Calculated properties

Calculations on LiCaAs (space group Pnma) with PBE yield a conventional cell volume of 248.9 Å³ and a number of atoms in the cell of 12. With PET-MAD-S 1.6 (machine-learned potential), we obtain for PdIrSi2 (space group Pmn2_1, orthorhombic) a unit cell volume (8 atoms) of 115.3 Å³. Calculations on PbGa2At6 (space group R3, rhombohedral) with r2SCAN+rVV10 yield a unit cell volume (hexagonal axes) of 1159 Å³ and a number of formula units Z of 3. With r2SCAN, we obtain for LiCaN (space group Pnma) a volume of the unit cell of 169.6 Å³ and a number of atoms in the cell of 12. With PET-MAD-S 1.6+D3(BJ) (machine-learned potential), we obtain for BeZnTe2 (space group Pm) a volume of the unit cell of 401.0 Å³ and a number of formula units Z of 4. Calculations on Rh4Mg3B2 (space group P2/m, monoclinic) with r2SCAN yield a cell volume V (Z = 1) of 116.9 Å³ and a volume per atom of 12.99 Å³. With HSE06+D3, we obtain for Ga4GeAs2Te (space group I-42m, tetragonal) a unit cell volume (Z = 2) of 380.2 Å³. With r2SCAN, we obtain for Ge3SiO8 (space group Cmmm, orthorhombic) a cell volume of 213.8 Å³ and a number of formula units Z of 2. With r2SCAN, we obtain for ZnCdSb2 (space group P2_12_12_1, orthorhombic) a volume of the conventional unit cell (16 atoms) of 430.7 Å³. Calculations on Mg4BaGe3 (space group P4/mmm, tetragonal) with PBEsol yield a unit cell volume (8 atoms) of 184.2 Å³. Calculations on In2S3 (space group I4_1md, tetragonal) with AM05 yield a volume of the unit cell (Z = 4) of 621.0 Å³ and a volume per atom of 31.05 Å³. Calculations on Ag2AlF5 (space group Immm) with HSE06 yield a unit cell volume of 218.6 Å³ and a number of formula units Z of 2. Calculations on CaSr3S4 (space group Pm-3m, cubic) with SevenNet-l3i5+D3(BJ) (machine-learned potential) yield a cell volume V of 206.9 Å³, a number of atoms in the cell of 8 and a volume per atom of 25.87 Å³. With r2SCAN, we obtain for Ta4Rh3Au (space group I4/mmm) a cell volume (Z = 2) of 254.9 Å³ and a volume per atom of 15.93 Å³. With PBEsol, we obtain for Cs3TaNb2O9 (space group Cmmm) a unit cell volume of 413.1 Å³ and a number of formula units Z of 2. With r2SCAN, we obtain for Ni2TiGe (space group Fm-3m) a unit cell volume (Z = 4) of 197.9 Å³. With r2SCAN, we obtain for Gd2OS2 (space group P2_1/c, monoclinic) a unit cell volume (Z = 4) of 400.0 Å³. With rev-vdW-DF2, we obtain for CB4Cl6O (space group R3m, rhombohedral) a conventional cell volume (hexagonal axes, 36 atoms) of 756.2 Å³. With PBE, we obtain for TaHfSi4 (space group F222, orthorhombic) a unit-cell volume (24 atoms) of 368.8 Å³ and a volume per atom of 15.37 Å³. With HISS+SOC, we obtain for W2Si (space group P-3m1) a unit cell volume of 43.75 Å³ and a number of formula units Z of 1. With vdW-DF-cx, we obtain for BaPd(IO3)4 (space group P1) a unit cell volume of 286.0 Å³ and a number of atoms in the cell of 18. Calculations on antifluorite Li2Se (space group Fm-3m, cubic) with PBEsol+D3 yield a volume of the unit cell of 204.6 Å³ and a number of formula units Z of 4. With MACE-MPA-0+D3(BJ) (machine-learned potential), we obtain for InAlBi2 (space group F-43m) a unit cell volume (64 atoms) of 2221 Å³ and a volume per atom of 34.70 Å³. Calculations on CuYBaS3 (space group Cmcm, orthorhombic) with r2SCAN+rVV10 yield a cell volume (24 atoms) of 546.5 Å³. With GFN1-xTB (tight binding), we obtain for Ga3Al3P2As4 (space group P3m1, trigonal) a unit cell volume of 270.1 Å³ and a number of atoms in the cell of 12. With HSE06, we obtain for In2CuAgSe4 (space group I-4, tetragonal) a unit-cell volume of 424.2 Å³, a number of formula units Z of 2 and a volume per atom of 26.52 Å³. With rVV10, we obtain for PtZrHfSe6 (space group Cm, monoclinic) a conventional cell volume of 444.2 Å³, a number of formula units Z of 2 and a volume per atom of 24.68 Å³. Calculations on Zn3MgS2Se2 (space group Pm, monoclinic) with LDA yield a conventional cell volume (8 atoms) of 168.8 Å³. Calculations on rock-salt EuS (space group Fm-3m) with B3LYP yield a volume of the conventional unit cell (Z = 4) of 221.5 Å³ and a volume per atom of 27.69 Å³. With r2SCAN, we obtain for SnRb2TeO6 (space group P-1, triclinic) a unit cell volume (Z = 2) of 335.0 Å³ and a volume per atom of 16.75 Å³. With MACE-MPA-0 (machine-learned potential), we obtain for As2AlNP2 (space group P3m1, trigonal) (remark: doubtful: it relaxed to a cell whose proportions differ from the given one's by over 8%) a unit cell volume (Z = 1) of 127.7 Å³. With r2SCAN+rVV10, we obtain for PbTl2Br4 (space group Cc, monoclinic) a unit cell volume (28 atoms) of 891.0 Å³.